First-principles data

With r2SCAN+rVV10, we obtain for Bi2Se2S [Immm] an avg. Bader vol. (Bi) of 22.9 Å3, an avg. Bader vol. (Se) of 33.8 Å3 and an avg. Bader vol. (S) of 31.4 Å3.